Calculated properties

According to rVV10, HfMn₂Ga₅ in I4/mmm, no. 139 (ferromagnetic configuration) (remark: doubtful: it includes the strain energy of another functional's geometry) has a formation energy of -0.20 eV/atom.